Simulation summary

formula  space group  functional  remark  E_f [eV atom⁻¹]
trigonal Rh2Al3  P-3m1, No. 164  LDA  doubtful: it includes the strain energy of another functional's geometry  -0.80
GdPd2Ga  Pnma  r²SCAN  -  -0.89